formula & method & remark & result \\
\hline
P63/mmc Ti3Al(10-10) on F-43m BAs(110) & r²SCAN+rVV10 & this method failed a lab check: work of separation & separation work 3.26 J m-2 \\
orthorhombic YGe(001)/rhombohedral Sb$_{2}$Te$_{3}$(0001) junction & r²SCAN+rVV10 & this method failed a lab check: work of separation & separation work 0.781 J m-2 \\
monoclinic Y$_{2}$MoO$_{6}$(010)/hexagonal BeO(10$\bar{1}$0) junction & r²SCAN+rVV10 & - & separation work 1.22 J m-2; shortest interfacial contact distance 1.60 angstrom; interface dipole Δ -0.71 eV \\
cubic TiCoSb(110)/tetragonal ZnSnP$_{2}$(110) junction & r²SCAN+rVV10 & - & separation work 2.63 J m-2; shortest interfacial contact distance 2.17 angstrom; interface dipole Δ -0.30 eV \\
R-3m CdCN2(01-12) on Pnna GeAsSe(001) & r²SCAN+rVV10 & - & separation work 0.31 J m-2; shortest interfacial contact distance 3.09 angstrom; interface dipole Δ 0.08 eV \\
Fd-3m Mg2GeO4(110) on F-43m BAs(110) & r²SCAN+rVV10 & - & separation work 1.50 J m-2; shortest interfacial contact distance 1.36 angstrom; interface dipole Δ 0.989 eV \\
cubic Pt(100)/hexagonal Os(10$\bar{1}$0) junction, coincidence cell 4 & r²SCAN+rVV10 & - & separation work 5.69 J m-2; shortest interfacial contact distance 2.57 angstrom; contact potential difference V$_{CPD}$ 0.608 eV \\
cubic NaCl(110)/monoclinic Bi$_{2}$Se$_{3}$O$_{10}$(110) junction, coincidence cell 2 & r²SCAN+rVV10 & - & separation work 0.370 J m-2; shortest interfacial contact distance 2.18 angstrom; interface dipole Δ 0.260 eV \\
F-43m ZnSe(110) on Fm-3m K2Se(110), fit 2 & r²SCAN+rVV10 & - & separation work 0.476 J m-2; shortest interfacial contact distance 2.36 angstrom; interface dipole Δ 2.32 eV \\
bilayer of BiSe$_{2}$ & r²SCAN+rVV10 & this method failed a lab check: work of separation & interfacial work of separation 0.344 J m-2 \\
P4/nmm NdOCl(001) on Fd-3m Si(100) & r²SCAN+rVV10 & - & separation work 0.347 J m-2; shortest interfacial contact distance 3.56 angstrom; interface dipole Δ 0.355 eV \\
Pm-3m TiRe(100) on P4/mmm MnGa(001) & r²SCAN+rVV10 & - & separation work 4.50 J m-2; shortest interfacial contact distance 2.38 angstrom \\